First-principles data

HISS run on ScMn2 (Fd-3m, No. 227) (remark: doubtful) finished: unit-cell volume = 502.0 Å³, number of atoms in the cell = 24, volume per atom = 20.92 Å³